First-principles data

r2SCAN predicts that the (101) surface plane of BaIr2GaP [I4mm] (terminated by P over Ir and, on the other side, terminated by Ga over Ir) has a mean surface energy of 1.33 J/m² and a mean tensile surface stress averaged over directions of 1.1 N/m.

r2SCAN predicts that the (100) surface plane of Co2FeAl [P4/mmm] (terminated by 2 Co over FeAl and, on the other side, terminated by FeAl over 2 Co) has a mean surface energy of 2.77 J/m² and a mean tensile surface stress averaged over directions of 2.3 N/m.